Calculated properties

crystal  symmetry  functional  result
NiCrF6  R-3  r2SCAN+U  volume of the unit cell (hexagonal axes) 277.0 Å³; number of formula units Z 3; volume per atom 11.54 Å³
Mn6Rh5Au  Immm  DFT (r2SCAN)  cell volume (Z = 2) 345.6 Å³
monoclinic NaO8OsP2  C2/m, No. 12  DFT (r2SCAN)  volume of the unit cell (24 atoms) 305.3 Å³
β-Co  -  DFT (LDA)  unit-cell volume (4 atoms) 40.13 Å³; volume per atom 10.03 Å³
c-BN  -  PET-OMAD-S (machine-learned potential)  cell volume V (8 atoms) 46.85 Å³
orthorhombic B4C2Rh4UY  Cmmm, No. 65  hybrid DFT (HSE06)  unit-cell volume 290.7 Å³; number of atoms in the cell 24
NiCu  P-6m2  MACE-MPA-0 (machine-learned potential)  volume of the unit cell 22.74 Å³; number of atoms in the cell 2
monoclinic Hg4S2SeTe  Pm, No. 6  Stillinger-Weber (force field)  unit cell volume 222.1 Å³; number of atoms in the cell 8
GaAlN2  P3m1  PET-OMat-S (machine-learned potential)  conventional cell volume 134.2 Å³; number of formula units Z 3
orthorhombic Ga2STe  Fmmm, No. 69  DFT (r2SCAN)  conventional cell volume (32 atoms) 817.2 Å³
TaIr6Zn  Fm-3m  DFT-PBE  unit-cell volume 473.6 Å³; number of formula units Z 4; volume per atom 14.80 Å³
TiTa6W  Pm-3  DFT (r2SCAN)  unit cell volume (8 atoms) 143.6 Å³; volume per atom 17.95 Å³
orthorhombic AuIn2La3MgPt2  Amm2, No. 38  DFT (r2SCAN)  unit cell volume 436.8 Å³; number of atoms in the cell 18
rhombohedral Sb2Se2Te  R-3m, No. 166  r2SCAN+rVV10  cell volume V (hexagonal axes) 434.1 Å³; number of atoms in the cell 15
Nb3VAu4  I4/mmm  DFT (r2SCAN)  volume of the conventional unit cell 272.7 Å³; number of formula units Z 2; volume per atom 17.04 Å³
orthorhombic O4ScW  Cmmm, No. 65  DFT (r2SCAN)  unit cell volume (Z = 2) 140.1 Å³
tetragonal Ga5NiSc  P4/mmm, No. 123  DFT (r2SCAN)  unit cell volume (Z = 1) 111.5 Å³
tetragonal Mo5Si3  I4/mcm  DFT (r2SCAN)  conventional cell volume (Z = 4) 455.0 Å³
wolframite-type ScNbO4  P2/c  RPBE  volume of the conventional unit cell 145.9 Å³; number of formula units Z 2; volume per atom 12.16 Å³
monoclinic AlAs2B  Cm, No. 8  DFT-PBE  cell volume (Z = 4) 294.2 Å³
monoclinic Cu2Li5O8  Pm, No. 6  DFT-PBE  unit cell volume 158.4 Å³; number of atoms in the cell 15
tetragonal Al2Pd9Ta  P4/mmm, No. 123  DFT (r2SCAN)  cell volume (Z = 1) 177.1 Å³; volume per atom 14.76 Å³
orthorhombic HgMg2  Pmma, No. 51  DFT (r2SCAN)  volume of the unit cell 251.9 Å³; number of formula units Z 4
triclinic S3V2  P-1, No. 2  DFT (r2SCAN)  volume of the unit cell (Z = 2) 172.4 Å³; volume per atom 17.24 Å³
Y3Ir8B6  Fmmm  DFT (r2SCAN)  volume of the conventional unit cell 922.1 Å³; number of formula units Z 4
Al2PBi  I-42d  rSCAN  conventional cell volume (16 atoms) 408.1 Å³
monoclinic Ba2Cs3PaS6  C2/m, No. 12  r2SCAN+rVV10  cell volume 810.7 Å³; number of atoms in the cell 24; volume per atom 33.78 Å³
rhombohedral CNbSiW  R3m, No. 160  PET-OMAD-S (machine-learned potential)  volume of the conventional unit cell (hexagonal axes) 159.7 Å³; number of atoms in the cell 12
orthorhombic AsIn3SSe2  Pmn21, No. 31  hybrid DFT (HSE06)  cell volume V 414.8 Å³; number of formula units Z 2; volume per atom 29.63 Å³
tetragonal HfN2S2Y2  I4/mmm, No. 139  DFT-PBEsol  unit cell volume 235.6 Å³; number of atoms in the cell 14; volume per atom 16.83 Å³
monoclinic AsISe  P21/c, No. 14  r2SCAN+rVV10  unit cell volume 360.6 Å³; number of formula units Z 4; volume per atom 30.05 Å³
YSbTe4  Pm  optB86b-vdW  unit cell volume 378.5 Å³; number of formula units Z 2; volume per atom 31.54 Å³